| crystal | space group | theory | unit cell volume [Å³] | number of formula units Z |
|---|---|---|---|---|
| MgHgO2 | P63/mmc | DFT-LDA | 102.3 | 2 |